1. Sr2CoN (P4/mmm): r2SCAN + SOC Co orbital moment for magnetization along the a axis 0.056 Bohr magnetons
2. CoIr7 (Fm-3m): r2SCAN + SOC Co orbital moment for magnetization along the a axis 0.070 Bohr magnetons
3. ZrTaFeRu (P4mm): r2SCAN + SOC Fe orbital moment for magnetization along the a axis 0.035 Bohr magnetons, Ru orbital moment for magnetization along the a axis 0.007 Bohr magnetons
4. NiCrTe3 (R-3): r2SCAN + SOC Ni orbital moment for magnetization along the a axis 0.039 Bohr magnetons
5. Co2NiPtN (P4/mmm): r2SCAN + SOC orbital magnetic moment of platinum with spins along [110] 0.109 Bohr magnetons, orbital magnetic moment of nitrogen with spins along [110] 0.002 Bohr magnetons
6. MnCo2InC (P4/mmm): r2SCAN + SOC orbital magnetic moment of cobalt with spins along [1 −1 0] 0.066 Bohr magnetons
7. V2RuB2 (P4/mbm): r2SCAN + SOC V orbital magnetic moment (spin quantization axis along c) 0.003 Bohr magnetons, V orbital moment for magnetization along the a axis 0.001 Bohr magnetons
8. SrIn2CrF8 (P-1): r2SCAN + SOC orbital moment of Cr with magnetisation in the [1 −0.05 −0.42] direction -0.032 Bohr magnetons